{"formula": "LaAgOSe", "sg": "No. 109", "xc": "DFT-PBEsol", "unit-cell volume (Z = 4) [Å³]": 312.3}
{"formula": "Zr2TaMo3", "sg": "No. 10", "xc": "SevenNet-0 (machine-learned potential)", "unit-cell volume [Å³]": 109.6, "number of atoms in the cell": 6}
{"formula": "cubic CaTiO3", "xc": "DFT-r2SCAN", "unit-cell volume [Å³]": 57.44, "number of formula units Z": 1, "volume per atom [Å³]": 11.49}
{"formula": "Ga7Te10", "sg": "R32", "xc": "PET-OMat-S (machine-learned potential)", "unit-cell volume (hexagonal axes) [Å³]": 3428, "number of atoms in the cell": 102}